We ran DFT-r2SCAN on MnPtSi in Pnma and found that its DOS(EF) (with SOC) is 0.41 per eV per atom and its cohesive energy including spin-orbit coupling is 5.00 eV/atom.